DFT results

According to r2SCAN meta-GGA, NbNi$_4$Pt (space group F$\bar{4}$3m) has a total magnetic moment per atom of 0.16 Bohr magnetons per atom.

At the r2SCAN+U level, Cs$_4$Cu$_5$F$_{24}$Hf$_2$Zn (space group C2/m) (remark: the magnetic order is undecided) shows a total magnetic moment per atom of 0.03 Bohr magnetons per atom.

At the HSE06 hybrid DFT level, MnO$_4$Rb$_3$ (space group I$\bar{4}$2m) (fixed K$_3$MnO$_4$ cell) shows a total magnetic moment per atom of 0.25 Bohr magnetons per atom.

According to r2SCAN+U, Sr2LaMnGeF5 (space group P63mc) has a total magnetic moment per atom of 0.00 Bohr magnetons per atom.

According to r2SCANh, Hg$_4$O$_{25}$Ta$_4$Ti$_6$ (space group P$\bar{1}$) has a total magnetic moment per atom of 0.00 Bohr magnetons per atom.

According to r2SCAN meta-GGA, Ta$_4$VW$_3$ (space group Pmmm) has a total magnetic moment per atom of 0.00 Bohr magnetons per atom.

According to r2SCAN+U, Ba$_2$IrNiO$_6$ (space group Fm$\bar{3}$m) has a total magnetic moment per atom of 0.00 Bohr magnetons per atom.

According to r2SCAN meta-GGA, Co$_{24}$Fe$_7$Pd (space group Pm$\bar{3}$m) has a total magnetic moment per atom of 1.98 Bohr magnetons per atom.

According to MS-PBEl, CCr$_2$P$_4$Ti$_2$Zr (space group Imm2) has a total magnetic moment per atom of 0.58 Bohr magnetons per atom.

At the DFT-LDA level, MoS$_2$Se$_2$V (space group P3m1) shows a total magnetic moment per atom of 0.09 Bohr magnetons per atom.

According to r2SCAN meta-GGA, LaSc$_5$ (space group R32) has a total magnetic moment per atom of 0.21 Bohr magnetons per atom.

According to r2SCAN meta-GGA, AlNbTi$_4$ (space group Cmcm) has a total magnetic moment per atom of 0.00 Bohr magnetons per atom.